Crystal	Symmetry	Functional	Result	measured
LiNbO3-type TiZnO₃	-	GW (G0W0 from r2SCAN)	theoretical direct band gap 4.93 eV; spectral weight of the quasiparticle peak at the VBM 0.75; CBM quasiparticle weight Z 0.73; bandgap calculated with spin–orbit coupling (SOC) 4.86 eV; theoretical minimum direct band gap with spin-orbit coupling 4.92 eV	TiZnO3 (R-3): band gap 3.1 eV, band gap 3.06 eV
monoclinic ScCoCa₂O₆	No. 14	HSE06 hybrid DFT	theoretical direct band gap 1.78 eV	-
monoclinic LaCN₂Cl	No. 11	r2SCANh	theoretical direct band gap 4.92 eV; bandgap calculated with spin–orbit coupling (SOC) 4.53 eV; ρ 4.44 g/cm^3; signed distance to the hull of all other phases (positive above) -49 meV atom⁻¹	-
CsAgPdCl6	P312	HSE06 hybrid DFT	theoretical direct band gap 1.78 eV; bandgap calculated with spin–orbit coupling (SOC) 1.70 eV	-
orthorhombic InZnY₃CaSe₈	No. 31	HSE06 hybrid DFT	theoretical direct band gap 2.77 eV; bandgap calculated with spin–orbit coupling (SOC) 2.60 eV	-
orthorhombic AlBiBa₂S₅	No. 62	HSE06 hybrid DFT	theoretical direct band gap 3.40 eV; bandgap calculated with spin–orbit coupling (SOC) 2.91 eV; theoretical minimum direct band gap with spin-orbit coupling 2.99 eV	-
rhombohedral Y₂GeCl₂	No. 166	HSE06 hybrid DFT	theoretical direct band gap 1.03 eV; bandgap calculated with spin–orbit coupling (SOC) 0.44 eV	-
wurtzite MgO	No. 186	r2SCAN meta-GGA	theoretical direct band gap 4.22 eV	MgO (Fm-3m): band gap 7.83 eV